Formula, Space group, Method, Result
wurtzite ZnTe, P63mc, LDA, unit cell volume (4 atoms) 106.7 Å³
ZrOS, I4̄m2, MACE-MPA-0 (machine-learned potential), cell volume 231.3 Å³; number of formula units Z 4
TiGe₂O₆, C222, PW91, conventional cell volume 328.6 Å³; number of atoms in the cell 18
Ba₂GeS₃, C2/c, r2SCAN, unit cell volume (Z = 4) 711.2 Å³; volume per atom 29.63 Å³